DFT results

At the r²SCAN+rVV10 level, C12H16Cl2O2 [P21/c, no. 14] shows an electric field gradient Vzz at O of 17.1 ×10²¹ V/m², an O quadrupolar asymmetry parameter ηQ of 0.80, an O NQCC (absolute value) of 10.6 MHz, a position of the highest-frequency peak in the oxygen NQR spectrum of 2.90 MHz, an electric field gradient Vzz at Cl of 33.0 ×10²¹ V/m² and a Cl quadrupolar asymmetry parameter ηQ of 0.03.

At the DFT (r2SCAN) level, Na3EuF6 [R-3] shows an electric field gradient Vzz at F of 1.77 ×10²¹ V/m² and a F quadrupolar asymmetry parameter ηQ of 0.34.

At the r²SCAN+U level, Na5FeO4 [Pbca, no. 61] shows an electric field gradient Vzz at Fe of 1.59 ×10²¹ V/m² and a Fe quadrupolar asymmetry parameter ηQ of 1.

At the DFT (r2SCAN) level, CaPd4Cu2 [I4/mmm, no. 139] shows an electric field gradient Vzz at Ca of 0.59 ×10²¹ V/m², a Ca quadrupolar asymmetry parameter ηQ of 0.00, a Ca NQCC (absolute value) of 0.584 MHz, a position of the highest-frequency peak in the calcium NQR spectrum of 0.125 MHz, an electric field gradient Vzz at Pd of 6.00 ×10²¹ V/m² and a Pd quadrupolar asymmetry parameter ηQ of 0.47.

At the DFT (r2SCAN) level, LaAl(PO4)2 [P-3, no. 147] shows an electric field gradient Vzz at La of -10.1 ×10²¹ V/m², a La quadrupolar asymmetry parameter ηQ of 0.00, a La NQCC (absolute value) of 50.3 MHz, a position of the highest-frequency peak in the lanthanum NQR spectrum of 10.8 MHz, an electric field gradient Vzz at Al of -0.32 ×10²¹ V/m² and an Al quadrupolar asymmetry parameter ηQ of 0.00.

At the DFT (r2SCAN) level, NaTlBe2F6 [C2/c] shows an electric field gradient Vzz at Be of -0.43 ×10²¹ V/m², a Be quadrupolar asymmetry parameter ηQ of 0.42, a Be NQCC (absolute value) of 0.549 MHz and a position of the highest-frequency peak in the beryllium NQR spectrum of 0.283 MHz.

According to r²SCAN+rVV10, Ba2TiAs3 [Cmcm, no. 63] has an electric field gradient Vzz at Ba of 9.02 ×10²¹ V/m², a Ba quadrupolar asymmetry parameter ηQ of 0.14, a Ba NQCC (absolute value) of 51.4 MHz, a position of the highest-frequency peak in the barium NQR spectrum of 25.8 MHz, an electric field gradient Vzz at Ti of -2.63 ×10²¹ V/m² and a Ti quadrupolar asymmetry parameter ηQ of 0.13.

At the r²SCAN+rVV10 level, PdIBr4 [P-1, no. 2] shows an electric field gradient Vzz at I of 158 ×10²¹ V/m², an I quadrupolar asymmetry parameter ηQ of 0.07, an I NQCC (absolute value) of 2635 MHz and a position of the highest-frequency peak in the iodine NQR spectrum of 790 MHz.